Within DFT-PBE, SrCd2Sb2 in P-3m1 is found to have a unit cell volume (5 atoms) of 157.5 Å³ and a volume per atom of 31.50 Å³.
stannite-type Cu₂HgSiTe₄ was studied in DFT (LDA), where its unit cell volume equals 428.2 Å³ and its number of atoms in the cell equals 16.
trigonal CaBeAsH in P3m1, #156 was studied in DFT-PBE, where its unit cell volume equals 58.64 Å³, its number of atoms in the cell equals 4 and its volume per atom equals 14.66 Å³.
orthorhombic MgScCu in Cmcm, #63 was studied in DFT (r2SCAN), where its unit cell volume equals 218.1 Å³, its number of atoms in the cell equals 12 and its volume per atom equals 18.18 Å³.
Within DFT-PBEsol, trigonal RbKCd₂P₂ in P3̄m1, #164 is found to have a unit cell volume of 168.4 Å³, a number of formula units Z of 1 and a volume per atom of 28.07 Å³.
Within hybrid DFT (HSE06), tetragonal cesium tetrafluoroborate in P4/n, #85 is found to have a unit cell volume (Z = 2) of 212.6 Å³.
Ni5Ge in C2/m was studied in DFT (r2SCAN), where its unit cell volume (24 atoms) equals 260.9 Å³.
Within DFT-PBEsol, tetragonal V₂Ru₃In in P4/mmm, #123 is found to have a unit cell volume of 85.20 Å³ and a number of formula units Z of 1.